tetragonal BaCuAuSn2 [I-4m2] | r2SCAN | unscreened free-carrier plasma energy ħω_p 5.05 eV | lowest principal unscreened plasma frequency 4.90 eV | lowest plasmon energy 11.63 eV | solar absorptance of an opaque sample 45 % | luminous transmittance T_lum for a 10 nm thin film 26 % | width of the hyperbolic region 0.00 eV
tetragonal YCoRu2C [P4/mmm] | r2SCAN | unscreened free-carrier plasma energy ħω_p 3.36 eV | lowest principal unscreened plasma frequency 3.29 eV | lowest plasmon energy 12.76 eV | solar absorptance of an opaque sample 48 % | luminous transmittance T_lum for a 10 nm thin film 21 % | width of the hyperbolic region 0.00 eV